{"compound": "orthorhombic Pt2YLaGe4", "space_group": "Immm", "method": "r2SCAN meta-GGA", "energy above the ground-state hull [meV per atom]": 0.0, "atomization energy per atom [eV per atom]": 5.36, "D(EF) [per eV per atom]": 0.31, "unrenormalized Sommerfeld coefficient γ0 [mJ/(mol K²)]": 5.76, "mass per unit volume [g/cc]": 9.42, "ΔEf with SOC [eV per atom]": -0.992}
{"compound": "orthorhombic CuZr2Y", "space_group": "Immm", "method": "r2SCAN meta-GGA", "energy above the ground-state hull [meV per atom]": 80, "atomization energy per atom [eV per atom]": 4.89, "D(EF) [per eV per atom]": 0.88, "unrenormalized Sommerfeld coefficient γ0 [mJ/(mol K²)]": 8.24, "mass per unit volume [g/cc]": 6.25}
{"compound": "non-crystalline SiCOH (atomic ratio Si:C:O:H = 15:51:5:29, 2.197 g/cc)", "method": "r²SCAN+rVV10", "remark": "a learned potential made the glass", "vibrational entropy at 300 K [k_B per atom]": 0.892, "zero-point energy [meV per atom]": 184}
{"compound": "cubic PtIrSi", "space_group": "F-43m", "method": "PET-OMAD-S (machine-learned potential)", "min. optical phonon freq. at Γ (imag. as negative) [cm-1]": 185.6, "average linear thermal expansion coefficient at 300 K [ppm/°C]": 7.869, "heat-capacity-weighted average of the mode Grüneisen parameters at 300 K": 2.272, "CP(T = 300 K) [J/(mol K)]": 68.40, "standard entropy at 298.15 K [J/(mol K)]": 89.28}
{"compound": "amorphous Bi13Al8Te79 oxide", "method": "r²SCAN+rVV10", "remark": "a learned potential made the glass", "vibrational entropy at 300 K [k_B per atom]": 2.92, "zero-point energy [meV per atom]": 61.8}
{"compound": "L12 TiAl3", "space_group": "Pm-3m", "system": "+0.5% biaxial strain in the (001) plane", "method": "PBEsol+DMFT", "electronic specific heat coefficient Cel/T [mJ/(mol K²)]": 5.932}
{"compound": "tetragonal Zn2Au4Ag", "space_group": "I4/mmm", "method": "r2SCAN meta-GGA", "energy above the ground-state hull [meV per atom]": 61, "atomization energy per atom [eV per atom]": 2.89, "D(EF) [per eV per atom]": 0.30, "unrenormalized Sommerfeld coefficient γ0 [mJ/(mol K²)]": 4.90, "mass per unit volume [g/cc]": 13.68, "ΔEf with SOC [eV per atom]": -0.114}
{"compound": "monoclinic Co2Cr2C", "space_group": "C2/m", "method": "PBEsol+DMFT", "electronic specific heat coefficient Cel/T [mJ/(mol K²)]": 27.505}
{"compound": "orthorhombic TiZrCe2N5", "space_group": "Cmc21", "method": "r2SCAN meta-GGA", "energy above the ground-state hull [meV per atom]": 36, "atomization energy per atom [eV per atom]": 6.42, "D(EF) [per eV per atom]": 0.50, "unrenormalized Sommerfeld coefficient γ0 [mJ/(mol K²)]": 10.62, "mass per unit volume [g/cc]": 6.79}
{"compound": "LBO (LiB3O5)", "method": "r2SCAN meta-GGA", "Cv(50 K) [J/(mol K)]": 9.9, "Cv(100 K) [J/(mol K)]": 34.2, "Cv(200 K) [J/(mol K)]": 80.1, "Cv(298 K) [J/(mol K)]": 115.2, "Cv(600 K) [J/(mol K)]": 176.4, "Cv(1000 K) [J/(mol K)]": 203.4, "observed": "heat capacity = 126.5 J/(mol K) (single crystal, 298 K)"}
{"compound": "LaCu2AlSn", "space_group": "P4/nmm", "method": "r2SCAN meta-GGA", "energy above the ground-state hull [meV per atom]": 41, "atomization energy per atom [eV per atom]": 4.21, "D(EF) [per eV per atom]": 0.40, "unrenormalized Sommerfeld coefficient γ0 [mJ/(mol K²)]": 4.65, "mass per unit volume [g/cc]": 6.84, "ΔEf with SOC [eV per atom]": -0.496}
{"compound": "orthorhombic IrNiWV", "space_group": "Pmmm", "method": "r2SCAN meta-GGA", "energy above the ground-state hull [meV per atom]": 57, "atomization energy per atom [eV per atom]": 6.38, "D(EF) [per eV per atom]": 0.53, "unrenormalized Sommerfeld coefficient γ0 [mJ/(mol K²)]": 5.04, "mass per unit volume [g/cc]": 15.16, "ΔEf with SOC [eV per atom]": -0.271}
{"compound": "tetragonal Pd4PtNiMg6", "space_group": "I4/mmm", "system": "ε_[001] = -1.6%, uniaxial", "method": "PBEsol+DMFT", "electronic specific heat coefficient Cel/T [mJ/(mol K²)]": 9.68}
{"compound": "Ba2Fe2O5", "space_group": "Imma", "method": "r²SCAN+U", "vibrational entropy at 50 K [J/(mol K)]": 18.0, "vibrational entropy at 100 K [J/(mol K)]": 63.9, "vibrational entropy at 200 K [J/(mol K)]": 154.8, "vibrational entropy at 298 K [J/(mol K)]": 224.1, "vibrational entropy at 600 K [J/(mol K)]": 366.3, "vibrational entropy at 1000 K [J/(mol K)]": 477.9}
{"compound": "cubic RuLiSrBaO6", "space_group": "F-43m", "method": "PBEsol+DMFT", "electronic specific heat coefficient Cel/T [mJ/(mol K²)]": 18.60}
{"compound": "Ta2FePd9", "space_group": "P4/mmm", "method": "r2SCAN meta-GGA", "energy above the ground-state hull [meV per atom]": 32, "atomization energy per atom [eV per atom]": 5.15, "D(EF) [per eV per atom]": 0.24, "unrenormalized Sommerfeld coefficient γ0 [mJ/(mol K²)]": 6.8, "mass per unit volume [g/cc]": 12.68, "ΔEf with SOC [eV per atom]": -0.360}